DFT results

Ba2Ca(BO3)2 (C2/m, no. 12) was studied in HSE06, where its volume of the unit cell equals 306.2 Å³ and its number of atoms in the cell equals 22.

Sc3C2 (P-3m1, no. 164) was studied in HSEsol+SOC, where its volume of the unit cell (Z = 1) equals 81.78 Å³.

Within r²SCAN, Ti4C3N (Pm-3m, no. 221) is found to have a cell volume of 79.57 Å³ and a number of atoms in the cell of 8.

Within PBE, Ru2Pd2GeSi3 (Pm) is found to have a unit cell volume (8 atoms) of 117.6 Å³.